First-principles data

VInO₃ (space group P6₃/mmc, no. 194) by r2SCAN meta-GGA → net spin moment 0.40 Bohr magnetons per atom
GaTa4Se8 (space group F-43m) by r2SCAN meta-GGA → net spin moment 0.00 Bohr magnetons per atom
La₃Ni₈Au (space group R3m, no. 160) by r2SCAN meta-GGA → net spin moment 0.02 Bohr magnetons per atom
NaCuHgHfO₄ (space group P2/m, no. 10) by HSE06 hybrid DFT → net spin moment 0.00 Bohr magnetons per atom
NpOSe (space group P4/nmm, no. 129) by r2SCAN meta-GGA → net spin moment 1.00 Bohr magnetons per atom
Co₃U₂O₈ (space group Pnnm, no. 58) by r²SCAN+U → net spin moment 0.00 Bohr magnetons per atom
LaYC (space group Pmmn) by r²SCAN+rVV10 → net spin moment 0.05 Bohr magnetons per atom
Zr₂RuO₆ (space group I4/mmm, no. 139) by r2SCAN meta-GGA → net spin moment 0.00 Bohr magnetons per atom